First-principles data

| Formula | Symmetry | Case | Functional | Surface IP [eV] |
|---|---|---|---|---|
| SnGeO3 | P21/c | (210) surface, ending in 2 O over Sn2Ge2, from the bulk band edges | HSE06 | 5.95 |
| CdZn₃S₂Te₂(112̄0) | P3m1 | 6.2 Å thin film | HISS+SOC | 6.15 |
| tetragonal CsN3 | I4/mcm | (112) surface | r²SCAN | 4.64 |
| K3CeP2S8 | P21/c | (100) surface, ending in P over 2 S, from the bulk band edges | HSE06 | 6.08 |
| Sb₄Po₄SeS(001) | P2/m | - | r2SCAN+D4 | 4.58 |
| Cs2NaNiPd2RhTe6 | C2/m | (001) surface, no spin | r2SCAN+rVV10 | 2.68 |
| CsPb₂Cl₅(100) | Immm | 6.5 Å thin film | HSEsol | 6.72 |
| K₂V₃O₈ fresnoite(100) | - | O termination above K, from the bulk band edges | r2SCAN+U | 5.25 |
| Ca₂CdAs₂(100) | Cmc2₁ | 8.6 Å thin film | GAM | 3.90 |
| Cr2Ag2SbS6 | C2/m | (010) surface, 16.1 Å film | LDA | 5.25 |
| BaCrF₆(111̄) | C2/m | 2 F termination above BaCrF₂, from the bulk band edges | r2SCAN+U | 8.12 |
| Ni3Mo2O8(SeO3) | P-1 | (010) surface, ending in half a plane of O over Se, from the bulk band edges | r2SCAN+U | 7.55 |
| KBaP | F-43m | (110) surface | r²SCAN | 2.48 |
| NaO₂Cl(110) | C2/c | 12.9 Å thin film | r²SCAN | 5.05 |
| Zn₂MoO₄(TeO₃) | P2₁ | (101)-oriented surface, Zn termination above O, from the bulk band edges | HSE06 | 7.95 |
| Pb₃Sn₂SSe₄(100) | I4/mmm | 4.2 Å thin film | HSEsol | 5.15 |